DFT results

When O vacancy in α-Zn2V2O7 (C2/c) (site 8f at 0.22 0.42 0.11) is calculated with r²SCAN with HSE06 band edges (remark: further charges may be stable), the transition level above valence band (+2/+1) is 2.40 eV and the transition level below conduction band (+2/+1) is 1.64 eV.

We ran r²SCAN+rVV10 with HSE06 band edges on Cl_Se in La1 Se2 (P2₁/c) (crystallographic site 4e, x/a = 0.13, y/b = 0.74, z/c = 0.13) (remark: further charges may be stable) and found that its transition level above valence band (+1/0) is 0.67 eV and its transition level below conduction band (+1/0) is 0.01 eV.

We ran r²SCAN with HSE06 band edges on Cr_Mg in Mg2 Mo3 O8 (P6₃mc) (Wyckoff site 2b, x = 1/3, y = 2/3, z = 0.44) (remark: further charges may be stable) and found that its transition level above valence band (+1/0) is 2.34 eV and its transition level below conduction band (+1/0) is 0.64 eV.

When C_O in Mg3 Nb6 O11 (P3̄m1) (Wyckoff position 3f (0.5, 0, 0.5)) is calculated with hybrid DFT (HSE06) (remark: further charges may be stable), the transition level above valence band (0/-1) is 0.75 eV, the transition level below conduction band (0/-1) is 0.48 eV, the transition level above valence band (-1/-2) is 1.02 eV and the transition level below conduction band (-1/-2) is 0.21 eV.

We ran hybrid DFT (HSE06) on C on O's site in amorphous Zr2Al2O7 (mean over sites) (remark: this method failed its lab check; a learned potential made the glass) and found that its transition level above valence band (+2/+1) is 2.88 eV, its transition level below conduction band (+2/+1) is 2.39 eV, its transition level above valence band (+1/0) is 3.13 eV, its transition level below conduction band (+1/0) is 2.14 eV, its transition level above valence band (0/-1) is 3.56 eV and its transition level below conduction band (0/-1) is 1.71 eV.

When Hᵢ in ordered Hg₀.₅Cd₀.₅S (Pna2₁) is calculated with r²SCAN+rVV10 with HSE06 band edges, the transition level above valence band (+1/0) is 1.31 eV and the transition level below conduction band (+1/0) is 0.01 eV.

We ran hybrid DFT (HSE06) on Li on Sr's site in SrCuTeF (P4/nmm) and found that its transition level above valence band (0/-1) is 0.08 eV and its transition level below conduction band (0/-1) is 2.46 eV.

We ran hybrid DFT (HSE06) on Al on Ti's site in Ca2ZrTiSi2O10 (P-1) and found that its transition level above valence band (+1/0) is 1.18 eV, its transition level below conduction band (+1/0) is 3.83 eV, its transition level above valence band (0/-1) is 1.30 eV and its transition level below conduction band (0/-1) is 3.72 eV.

When V_O in beta-Zn₂P₂O₇ (C2/m) (8j, frac. coords. 0.22 0.15 0.22) is calculated with DD-RSH-CAM (remark: further charges may be stable), the transition level above valence band (+2/0) is 4.81 eV and the transition level below conduction band (+2/0) is 3.44 eV.

When Ca on Hf's site next to N on O's site in monoclinic HfO2 (P21/c) is calculated with hybrid DFT (HSE06) (remark: the host may rearrange around Ca_Hf–N_O(+5); Ca_Hf–N_O(+5) may not be converged; the host may rearrange around Ca_Hf–N_O(+4); Ca_Hf–N_O(+4) may not be converged), the transition level above valence band (+5/+4) is 0.19 eV and the transition level below conduction band (+5/+4) is 5.50 eV.

We ran hybrid DFT (HSE06) on S_P in Ba1 Ge2 P2 (P4₂mc) and found that its transition level above valence band (+1/0) is 1.24 eV and its transition level below conduction band (+1/0) is 0.01 eV.

When C on O's site in BaV8O21 (P-1) (site 2i at 0.32 0.69 0.74) is calculated with hybrid DFT (HSE06), the transition level above valence band (+4/+3) is 1.64 eV and the transition level below conduction band (+4/+3) is 0.78 eV.

When As_Si in Bi2 O5 Si1 (Cmc2₁) is calculated with hybrid DFT (HSE06), the transition level above valence band (+1/-1) is 2.54 eV and the transition level below conduction band (+1/-1) is 1.48 eV.

When Li on Sr's site in SrGeO3 (P-1) (site 2i at 0.42 0.84 0.99) is calculated with DD-RSH-CAM (remark: further charges may be stable), the transition level above valence band (0/-1) is 2.62 eV and the transition level below conduction band (0/-1) is 4.82 eV.

We ran DD-RSH-CAM on P_Ga in chalcopyrite GaAs₀.₅P₀.₅ (I4̄2d) and found that its transition level above valence band (+2/+1) is 0.91 eV, its transition level below conduction band (+2/+1) is 1.22 eV, its transition level above valence band (+1/0) is 1.09 eV, its transition level below conduction band (+1/0) is 1.04 eV, its transition level above valence band (0/-1) is 1.82 eV and its transition level below conduction band (0/-1) is 0.31 eV.

We ran hybrid DFT (HSE06) on V_Sb in Li3 Sb2 Sm1 (P3̄m1) (remark: further charges may be stable; 4f levels left out) and found that its transition level above valence band (+1/0) is 0.07 eV and its transition level below conduction band (+1/0) is 0.00 eV.

When Biᵢ in Bi1 Ca2 F1 (P2₁/c) is calculated with r²SCAN+rVV10 with HSE06 band edges, the transition level above valence band (+2/+1) is 0.04 eV, the transition level below conduction band (+2/+1) is 1.52 eV, the transition level above valence band (+1/0) is 0.58 eV, the transition level below conduction band (+1/0) is 0.97 eV, the transition level above valence band (0/-1) is 0.60 eV and the transition level below conduction band (0/-1) is 0.96 eV.

We ran r²SCAN with HSE06 band edges on Mg vacancy in MgScGaO4 (Imma) (remark: further charges may be stable) and found that its transition level above valence band (+2/0) is 0.59 eV, its transition level below conduction band (+2/0) is 4.19 eV, its transition level above valence band (-1/-2) is 1.99 eV and its transition level below conduction band (-1/-2) is 2.79 eV.

We ran r²SCAN with HSE06 band edges on Ti_Ta in Ca2 O7 Ta2 (C2/m) (remark: further charges may be stable) and found that its transition level above valence band (+1/0) is 1.20 eV, its transition level below conduction band (+1/0) is 5.05 eV, its transition level above valence band (0/-1) is 1.29 eV and its transition level below conduction band (0/-1) is 4.95 eV.

When Al_Hf in Hf3 O8 Sn1 (P2) (1c (0.5, 0.5, 0)) is calculated with hybrid DFT (HSE06), the transition level above valence band (0/-1) is 1.13 eV and the transition level below conduction band (0/-1) is 4.38 eV.

We ran hybrid DFT (HSE06) on Fᵢ in monoclinic ZrO₂ (P2₁/c) (remark: F_i(+1) can rearrange into a lower defect; the host may rearrange around F_i(0); F_i can rearrange into a lower defect) and found that its transition level above valence band (+1/0) is 0.52 eV and its transition level below conduction band (+1/0) is 4.69 eV.

When Sr_Ag in Ag2 Ga1 In1 O4 (P3̄m1) is calculated with r²SCAN with HSE06 band edges, the transition level above valence band (+1/0) is 1.70 eV and the transition level below conduction band (+1/0) is 0.05 eV.

When Oᵢ in Bi2 O6 Se1 (Ccce) is calculated with DD-RSH-CAM (remark: further charges may be stable), the transition level above valence band (+2/+1) is 0.69 eV, the transition level below conduction band (+2/+1) is 3.64 eV, the transition level above valence band (+1/0) is 1.25 eV, the transition level below conduction band (+1/0) is 3.08 eV, the transition level above valence band (0/-2) is 2.61 eV and the transition level below conduction band (0/-2) is 1.73 eV.

We ran hybrid DFT (HSE06) on Zr on Zn's site in ZnInGaO4 (R3m) (remark: further charges may be stable) and found that its transition level above valence band (+2/+1) is 2.92 eV, its transition level below conduction band (+2/+1) is 0.11 eV, its transition level above valence band (+1/0) is 3.00 eV and its transition level below conduction band (+1/0) is 0.03 eV.

We ran DD-RSH-CAM on Hᵢ in Aurivillius-phase Bi₂W₂O₉ (Pbcn) (remark: further charges may be stable) and found that its transition level above valence band (+1/-1) is 3.48 eV and its transition level below conduction band (+1/-1) is 0.70 eV.

When Asᵢ in α-Si₃N₄ (P31c) is calculated with DD-RSH-CAM (remark: further charges may be stable), the transition level above valence band (0/-1) is 4.16 eV, the transition level below conduction band (0/-1) is 3.13 eV, the transition level above valence band (-1/-2) is 5.69 eV, the transition level below conduction band (-1/-2) is 1.61 eV, the transition level above valence band (-2/-3) is 5.85 eV and the transition level below conduction band (-2/-3) is 1.45 eV.

When Hᵢ in cubic ZrOS is calculated with DD-RSH-CAM, the transition level above valence band (+1/-1) is 3.10 eV and the transition level below conduction band (+1/-1) is 0.74 eV.

When O vacancy in InVO4 (Cmcm) (site 8f at 0 0.25 0.05) is calculated with hybrid DFT (HSE06), the transition level above valence band (+1/0) is 3.26 eV, the transition level below conduction band (+1/0) is 1.45 eV, the transition level above valence band (0/-1) is 3.51 eV and the transition level below conduction band (0/-1) is 1.20 eV.

We ran hybrid DFT (HSE06) on Tm_Sr in O6 Sc2 Sr3 (I4/mmm) (Wyckoff position 2a (0, 0, 0)) (remark: 4f levels left out) and found that its transition level above valence band (+1/0) is 4.01 eV and its transition level below conduction band (+1/0) is 0.03 eV.

We ran PBE0 on V_O-V_O in alpha-Al₂O₃ and found that its transition level above valence band (+4/+2) is 3.35 eV, its transition level above valence band (+2/+1) is 4.13 eV, its transition level above valence band (+1/0) is 4.69 eV, its transition level above valence band (0/-1) is 7.49 eV and its transition level above valence band (-1/-2) is 7.89 eV.

We ran hybrid DFT (HSE06) on N_Ga in ordered In₀.₂₅Ga₀.₇₅N (P3m1) (Wyckoff site 1b, x = 1/3, y = 2/3, z = 0.74) (remark: further charges may be stable) and found that its transition level above valence band (+2/+1) is 1.11 eV, its transition level below conduction band (+2/+1) is 0.75 eV, its transition level above valence band (+1/0) is 1.18 eV and its transition level below conduction band (+1/0) is 0.68 eV.

When Li_Mg in Ba2 Mg1 O7 Si2 (P4̄2₁m) is calculated with r²SCAN with HSE06 band edges (remark: further charges may be stable), the transition level above valence band (0/-1) is 1.81 eV and the transition level below conduction band (0/-1) is 4.46 eV.